Computed values

When TiN on AlAs(001) is calculated with r²SCAN with HSE06 band edges (remark: this method failed a lab check: a barrier's change between two contacts on one III–V crystal; this method failed a lab check: a barrier's change between two nitrides or other such compounds on Si or Ge), the electron barrier height is 1.12 eV and the hole barrier height is 0.87 eV.
When CdF<sub>2</sub> (111) covered by Pd (001) is calculated with r²SCAN+rVV10 with HSE06 band edges, the electron barrier height is 0.90 eV.
We ran DFT-HSE06 on oxygen interstitial at the TiN(111)/Si(111) interface (1.95·10¹⁴ at./cm²) (remark: another sort of site lies lower; a lone dopant may differ; an idealized interface; the same calculation in r2SCAN failed its lab check) and found that its electron barrier height is 0.52 eV and its valence-band Schottky barrier is 0.63 eV.
We ran r²SCAN+rVV10 with HSE06 band edges on a cubic Au (110)/orthorhombic Te<sub>2</sub>SO<sub>7</sub> (010) Schottky contact, lattice match 2 (remark: this method failed a lab check: a barrier's change between two metals on one substrate) and found that its electron barrier height is 0.426 eV and its hole barrier height is 4.40 eV.
When Fm-3m Ag(111) on P-43m Cu3TaS4(110) is calculated with r²SCAN+rVV10 with HSE06 band edges (remark: this method failed a lab check: a barrier's change between two metals on one substrate), the electron barrier height is 1.43 eV and the hole barrier height is 1.42 eV.
When Gd on 4H-SiC(000-1) is calculated with r²SCAN with HSE06 band edges (remark: this method failed its lab check; 4f levels left out), the electron barrier height is 2.20 eV and the hole barrier height is 0.94 eV.
When Al<sub>2</sub>SiO<sub>5</sub> (101) covered by Re (0001) is calculated with r²SCAN+rVV10 with HSE06 band edges, the electron barrier height is 2.77 eV.
We ran r²SCAN+rVV10 with HSE06 band edges on a cubic Au (111)/tetragonal KN<sub>3</sub> (100) Schottky contact, lattice match 2 (remark: this method failed a lab check: a barrier's change between two metals on one substrate) and found that its electron barrier height is 3.22 eV and its hole barrier height is 2.30 eV.
We ran r²SCAN with HSE06 band edges on the Pt<sub>3</sub>In/AlGaN<sub>2</sub> (10-10) metal-semiconductor junction (remark: this method failed its lab check) and found that its electron barrier height is 2.22 eV and its hole barrier height is 1.96 eV.
When an orthorhombic MoGe<sub>2</sub> (001)/tetragonal AgGaTe<sub>2</sub> (101) Schottky contact is calculated with r²SCAN+rVV10 with HSE06 band edges (remark: this method failed a lab check: a barrier's change between two metals on one substrate), the electron barrier height is 0.70 eV and the hole barrier height is 0.36 eV.
We ran r²SCAN+rVV10 with HSE06 band edges on ML MoSi<sub>2</sub>N<sub>4</sub> on a Fe (110) electrode (remark: this method failed a lab check: a barrier's change between two contacts, against spectra) and found that its electron barrier height is 0.327 eV and its hole barrier height is 2.05 eV.
We ran r²SCAN+rVV10 with HSE06 band edges on a rhombohedral Sb (01-15)/triclinic Mg<sub>2</sub>V<sub>2</sub>O<sub>7</sub> (001) Schottky contact (remark: this method failed a lab check: a barrier's change between two metals on one substrate) and found that its electron barrier height is 0.555 eV and its hole barrier height is 3.67 eV.
We ran r²SCAN+rVV10 with HSE06 band edges on a cubic TmTl (100)/tetragonal AgYTe<sub>2</sub> (001) Schottky contact (remark: this method failed a lab check: a barrier's change between two metals on one substrate; 4f levels left out) and found that its electron barrier height is 0.46 eV and its hole barrier height is 0.97 eV.
When the amorphous Ca<sub>0.7</sub>Y<sub>0.3</sub>O<sub>1.15</sub>/4H-SiC insulator-semiconductor interface is calculated with r²SCAN with hybrid band edges (remark: a learned potential made the glass; this method failed a lab check: barrier for electrons), the conduction band offset (Ca<sub>0.7</sub>Y<sub>0.3</sub>O<sub>1.15</sub> minus 4H-SiC) is -0.983 eV.
When the Ti<sub>5</sub>Si<sub>3</sub>/Si (110) metal-semiconductor junction, with C segregation is calculated with r²SCAN with HSE06 band edges (remark: this method failed its lab check), the electron barrier height is 0.45 eV and the hole barrier height is 0.67 eV.
We ran r²SCAN+rVV10 with HSE06 band edges on P6/mmm MgB2(0001) on P-6m2 InSe(0001) (remark: this method failed a lab check: a barrier's change between two metals on one substrate) and found that its electron barrier height is 0.841 eV and its hole barrier height is 0.260 eV.